## monoclinic ordered Sc0.5In0.5N (C2/m, monoclinic)
GGA-PBEsol results
remark: doubtful
hole effective mass (harmonic mean over directions): 0.634 m_e

## TiMoBr6 (F222)
r²SCAN+rVV10 results
density ρ: 4.63 g/cm³
ΔE vs. competing phases: 32 meV per atom
cohesive energy per atom: 3.57 eV atom⁻¹

## trigonal CaGe2Cl4 (P-3m1, trigonal)
r²SCAN results
density ρ: 2.64 g/cm³
ΔE vs. competing phases: 34 meV per atom
cohesive energy per atom: 3.68 eV atom⁻¹

## ilmenite AgSbO3 (R-3)
r²SCAN results
total magnetic moment per atom: 0.00 μ_B/atom

## Al2AsSb (P-4m2)
GGA-PBE results
frequency of the lowest Γ-point optical mode (negative values denote imaginary frequencies): 81.95 cm⁻¹

## hexagonal PbHgCa (P6_3mc, hexagonal)
PBEsol with the coupling to phonons results
Sommerfeld coefficient: 2.44 mJ/(mol K²)

## monoclinic Al8TaTi3 (Cm, monoclinic), neutral nitrogen interstitial defect, 24-atom simulation cell
GGA-PBEsol results
displacement d_max of the most displaced host atom: 0.071 angstrom

## orthorhombic CoRbS2 (Cmcm, orthorhombic), double counting: following, kelvin: 600
PBEsol+DMFT at 600 K results
relative DMFT spectral weight of the magnetic ions at the poorer gap edge (taken as 0 for no gap or a gap set by a wide band): 0.0 %